First-principles data

Q: What does PBE0 give for N vacancy in Si2N2O (Cmc21) (remark: v_N(+3) can rearrange into a lower defect; v_N can rearrange into a lower defect)?
A: The (+3/+1) level relative to the valence band maximum is 0.81 eV.

Task: estimate the r²SCAN+U result for the yttrium vanadium oxide Y3VO6 (R-3) (at T = 300 K).
Answer: lattice thermal conductivity (κ_l) along [100] 4.6 W m-1 K-1, lattice thermal conductivity along [010] 4.6 W m-1 K-1 and c-axis phonon thermal conductivity k_ph 4.3 W m-1 K-1

Task: estimate the r²SCAN+U result for the (01-12) surface of Sr3Mn2O8 (R-3m) (ending in O over Sr, O and Mn).
Answer: E_SS − E_V (filled surface states) 0.39 eV and tensile surface stress τ averaged over in-plane directions 0.8 N/m

Q: What does r2SCAN give for the lutetium rhodium boride LuRh3B2 (P6/mmm)?
A: The elastic stiffness C11 is 405 GPa, the elastic stiffness C12 is 123 GPa, the elastic stiffness C13 is 175 GPa, the elastic stiffness C33 is 333 GPa and the elastic stiffness C44 is 110 GPa.

Q: What does r2SCAN give for NbRhCo4 intermetallic (F-43m)?
A: The formation enthalpy is -0.2 eV atom⁻¹.

Task: estimate the r2SCAN result for the yttrium rhodium silver boride Y2Rh5AgB2 (P4/mbm).
Answer: number of electrons in occupied 4d states per Y atom 2.0, E_F-referenced center of mass of the occupied Y 4d partial DOS -3.09 eV, number of electrons in occupied 4d states per Rh atom 8.3, E_F-referenced center of mass of the occupied Rh 4d partial DOS -2.71 eV, number of electrons in occupied 4d states per Ag atom 9.8 and E_F-referenced center of mass of the occupied Ag 4d partial DOS -4.53 eV

Q: What does r²SCAN+U and HSE06 give for NiMnTi2O6 (R3)?
A: The band center of the strongest IR absorption is 297 cm-1, the band strength A of the most intense IR absorption is 3216 km/mol, the total integrated IR intensity is 11681 km/mol and the ω_LO,max is 773 cm-1.

Q: What does r2SCAN give for ScCuAg intermetallic (P4/nmm)?
A: The N(E_F) is 0.34 per eV per atom.

Task: estimate the HSE06 result for Hf2NbAu intermetallic (P4/mmm).
Answer: volume per atom 20 Å³/atom

Task: estimate the r²SCAN+rVV10 result for cubic antiperovskite Mg3AsN.
Answer: volume per atom 15 Å³/atom

Q: What does r²SCAN+rVV10 and r²SCAN give for the magnesium zinc telluride MgZnTe2 (Cm) (remark: signs depend on the cell's orientation)?
A: The piezoelectric constant e31 is -0.07 C/m², the piezoelectric constant e32 is 0.03 C/m², the piezoelectric constant e33 is 0.06 C/m² and the piezoelectric constant e35 is 0.00 C/m².

Q: What does PBEsol give for the rubidium mercury telluride Rb2HgTe (Fm-3m)?
A: The bulk modulus is 15 GPa.